{"compound": "cubic Y6Mg23Ga", "space_group": "Fm-3m, No. 225", "method": "DFT-r2SCAN", "maximum phonon energy [meV]": 40}